Computed values

When La3Co2Cu4 in No. 12 is calculated with DFT-r2SCAN, the field gradient Vzz (Co) is 2.33 ×10²¹ V/m², the field gradient's asymmetry (Co) is 0.06, the quadrupole coupling size (Co) is 23.7 MHz and the highest NQR line (Co) is 5.07 MHz. When V4CrFe in No. 123 is calculated with DFT-r2SCAN, the plasma frequency is 5.12 eV, the rms Fermi velocity is 4.34 ×10⁵ m/s, the resistivity times mean free path is 8.69 ×10⁻¹⁶ Ω m², the lowest plasma frequency is 3.86 eV, the highest plasma frequency is 5.64 eV and the resistivity times mean free path along best axis is 7.01 ×10⁻¹⁶ Ω m². When oxygen on the sulfur site (O_S) in Ga2S3 in No. 44 (site 2a at 0 0 0.24) is calculated with r2SCAN with HSE06 band edges, the zero phonon line (hole capture at charge -2) is 2.16 eV, the relaxation energy (hole capture at charge -2) is 0.86 eV, the mean phonon energy (hole capture at charge -2) is 31 meV, the lower bound on the Huang Rhys factor (hole capture at charge -2) is 27.7, the classical barrier to nonradiative capture (hole capture at charge -2) is 0.49 eV and the emission peak if radiative (hole capture at charge -2) is 1.30 eV. We ran DFT-r2SCAN on K3AgZn2F9 in No. 164 and found that its plasma frequency is 0.99 eV, its rms Fermi velocity is 1.85 ×10⁵ m/s, its resistivity times mean free path is 98.0 ×10⁻¹⁶ Ω m², its lowest plasma frequency is 0.55 eV, its highest plasma frequency is 1.14 eV and its resistivity times mean free path along best axis is 73.6 ×10⁻¹⁶ Ω m². When Hf2ZrS4Te2 in P3m1 is calculated with optB88-vdW, the density of states within about 0.2 eV of the Fermi level is 0.243 states/eV per atom. When BiNi2BP2O10 in No. 11 is calculated with r2SCAN+U, the shear modulus is 65.2 GPa, the Young's modulus is 166 GPa, the Poisson ratio is 0.27, the density is 5.39 g/cm³, the hydrostatic bulk modulus is 121 GPa and the universal anisotropy index is 0.54. As measured, BiNi2BP2O10 (phase not stated) has a density of 5.37 g/cm³ (single crystal, calculated from X-ray cell). When C14H16N2O6Zn in No. 2 is calculated with r2SCAN+rVV10, the mean Bader basin volume (N) is 12.9 Å³, the mean Bader basin volume (H) is 5.4 Å³, the mean Bader basin volume (Zn) is 9.1 Å³, the mean Bader basin volume (C) is 9.3 Å³ and the mean Bader basin volume (O) is 16.5 Å³. We ran r2SCAN + SOC on NbMnNiIr in No. 47 and found that its magnetic anisotropy constant is 2.15 MJ/m³, its magnetic anisotropy energy is 0.74 meV per magnetic atom, its magnetic anisotropy field is 9.2 T, its magnetic hardness parameter is 2.81, its bound on the energy product is 68 kJ/m³ and its spin magnetisation is 0.59 T.